Calculated properties

Sr4Zr4O11 (Pm); r2SCAN; rms displacement along one axis at 298 K (Sr): 0.091 Å; rms displacement along one axis at 298 K (Zr): 0.062 Å; rms displacement along one axis at 298 K (O): 0.096 Å
V2O3(SeO4)2 (C2/c); r2SCAN; rms displacement along one axis at 298 K (V): 0.090 Å; rms displacement along one axis at 298 K (Se): 0.083 Å; rms displacement along one axis at 298 K (O): 0.112 Å